DFT results

DFT (r2SCAN) gives AcBO3 in Pnma an electron effective mass along a of 0.35 m0, an electron effective mass along the b axis of 0.52 m0 and an effective mass of electrons along the crystallographic c axis of 0.66 m0.

DFT (r2SCAN) gives O5Pb2U in C2/c an effective mass of electrons along the crystallographic c axis of 14 m0.

r2SCAN+rVV10 gives Br6Cs2MgTl2 in C2/m an electron effective mass along the b axis of 0.51 m0, an electron effective mass me* at 16° to [101] of 0.62 m0 and an electron effective mass me* at 2° to [10−1] of 1.6 m0.

r2SCAN+U predicts that BiMnO6Te in P21/c has an electron mass 23° off the a-axis of 1.5 m0, an electron effective mass me* at 4° to [101] of 4.3 m0 and an electron effective mass along the b axis of 34 m0.